Simulation summary

Compound  Space group  Functional  Result
SrRuRhAs2  No. 119  r2SCAN  imaginary part of the interband dielectric function at 0.5 eV 18; imaginary part of the interband dielectric function at 0.75 eV 9.6; imaginary part of the interband dielectric function at 1 eV 17; imaginary part of the interband dielectric function at 1.25 eV 16; imaginary part of the interband dielectric function at 1.5 eV 16; imaginary part of the interband dielectric function at 2 eV 16
Zr8Te2S  No. 12  r2SCAN  imaginary part of the interband dielectric function at 3 eV 15; imaginary part of the interband dielectric function at 5 eV 8.7
cubic double perovskite Sr2YIrO6  -  r2SCAN  imaginary part of the interband dielectric function at 0.5 eV 2.0; imaginary part of the interband dielectric function at 0.75 eV 0.39; imaginary part of the interband dielectric function at 1 eV 0.08; imaginary part of the interband dielectric function at 1.25 eV 0.01; imaginary part of the interband dielectric function at 1.5 eV 0.00; imaginary part of the interband dielectric function at 2 eV 0.26
Au6InGe2  No. 12  r2SCAN  imaginary part of the interband dielectric function at 0.5 eV 132; imaginary part of the interband dielectric function at 0.75 eV 87; imaginary part of the interband dielectric function at 1 eV 60; imaginary part of the interband dielectric function at 1.25 eV 48; imaginary part of the interband dielectric function at 1.5 eV 32; imaginary part of the interband dielectric function at 2 eV 21
Zr3PdPt2Zn2In  Amm2  r2SCAN  imaginary part of the interband dielectric function at 0.5 eV 69; imaginary part of the interband dielectric function at 0.75 eV 35; imaginary part of the interband dielectric function at 1 eV 21; imaginary part of the interband dielectric function at 1.25 eV 19; imaginary part of the interband dielectric function at 1.5 eV 21; imaginary part of the interband dielectric function at 2 eV 27
La3Cu4Ga2  No. 12  r2SCAN  imaginary part of the interband dielectric function at 0.5 eV 78; imaginary part of the interband dielectric function at 0.75 eV 61; imaginary part of the interband dielectric function at 1 eV 42; imaginary part of the interband dielectric function at 1.25 eV 30; imaginary part of the interband dielectric function at 1.5 eV 22; imaginary part of the interband dielectric function at 2 eV 15
Mg8RhCu2  No. 12  r2SCAN  imaginary part of the interband dielectric function at 0.5 eV 102; imaginary part of the interband dielectric function at 0.75 eV 62; imaginary part of the interband dielectric function at 1 eV 39; imaginary part of the interband dielectric function at 1.25 eV 24; imaginary part of the interband dielectric function at 1.5 eV 17; imaginary part of the interband dielectric function at 2 eV 17
Zr6In2Al  No. 189  r2SCAN  imaginary part of the interband dielectric function at 0.5 eV 35; imaginary part of the interband dielectric function at 0.75 eV 34; imaginary part of the interband dielectric function at 1 eV 30; imaginary part of the interband dielectric function at 1.25 eV 19; imaginary part of the interband dielectric function at 1.5 eV 24; imaginary part of the interband dielectric function at 2 eV 16
YGa2  No. 74  r2SCAN  imaginary part of the interband dielectric function at 0.5 eV 55; imaginary part of the interband dielectric function at 0.75 eV 37; imaginary part of the interband dielectric function at 1 eV 29; imaginary part of the interband dielectric function at 1.25 eV 23; imaginary part of the interband dielectric function at 1.5 eV 21; imaginary part of the interband dielectric function at 2 eV 21
TiIr6Zn5  No. 71  r2SCAN  imaginary part of the interband dielectric function at 0.5 eV 87; imaginary part of the interband dielectric function at 0.75 eV 44; imaginary part of the interband dielectric function at 1 eV 23; imaginary part of the interband dielectric function at 1.25 eV 16; imaginary part of the interband dielectric function at 1.5 eV 14; imaginary part of the interband dielectric function at 2 eV 18
TaRh2Au  No. 123  r2SCAN  imaginary part of the interband dielectric function at 0.5 eV 13; imaginary part of the interband dielectric function at 0.75 eV 20; imaginary part of the interband dielectric function at 1 eV 30; imaginary part of the interband dielectric function at 1.25 eV 38; imaginary part of the interband dielectric function at 1.5 eV 34; imaginary part of the interband dielectric function at 2 eV 38
Ca6RhAu5  No. 71  r2SCAN  imaginary part of the interband dielectric function at 0.5 eV 18; imaginary part of the interband dielectric function at 0.75 eV 14; imaginary part of the interband dielectric function at 1 eV 13; imaginary part of the interband dielectric function at 1.25 eV 16; imaginary part of the interband dielectric function at 1.5 eV 14; imaginary part of the interband dielectric function at 2 eV 8.9